{"formula": "orthorhombic Pb₄ZnS₄Te", "sg": "Imm2, No. 44", "xc": "PET-MAD-S 1.6 (machine-learned potential)", "lowest zone-center optical phonon frequency (negative if imaginary) [cm⁻¹]": -63.34}